According to r²SCAN+rVV10, Ba2AsCl (space group R-3m) has a calculated energy gap of 1.28 eV.
At the r²SCAN+rVV10 level, a (11-20) slab of sodium palladium hydride (NaPd3H2) (space group No. 164) shows a specific surface energy of 0.64 J/m2.
At the r²SCAN+rVV10 level, lead tin oxide (PbSn3O8) (space group No. 31) shows a cell volume per atom of 12.5 Å³ per atom.
According to PET-OMAD-S (machine-learned potential), Re3Ga intermetallic (space group No. 223) has a cell volume per atom of 14.4 Å³ per atom.
At the HSE06@PBE level, ordered Zr0.5Hf0.5O2 (space group No. 115) (biaxial ε∥ = -1%, (001) plane) shows a calculated energy gap of 6.35 eV.
Experiment gives WO2Cl2 (phase not stated) a formation enthalpy of -791 kJ/mol (single crystal). According to r2SCAN meta-GGA, WO2Cl2 (space group No. 31) has a formation enthalpy of -1.79 eV per atom.
According to r²SCAN+rVV10, LiF·2H2O (space group P41212) has a cell volume per atom of 8.6 Å³ per atom.
At the r2SCAN meta-GGA level, manganese molybdenum nitride (MnMoN2) (space group No. 194) shows an energy lowering from the most stable collinear to a spiral spin structure of 7.0 meV per magnetic atom, a spin-spiral period length 2π/q of 4 Å, an angular deviation δθ from collinearity for the nearest twisted spin pair in the magnetic spiral of 60 deg and a magnitude of the spin-spiral wave vector q of 820 ° per nm.